DFT results

* Ni4AgIn (space group #216): r2SCAN + SOC μ₀M_spin 0.27 T
* FeCo8 (space group #139): r2SCAN + SOC μ₀M_spin 2.08 T
* CsBaMnS4 (space group #11): r2SCAN + SOC μ₀M_spin 0.12 T
* Fe3NiRh2 (space group #65): r2SCAN + SOC μ₀M_spin 1.88 T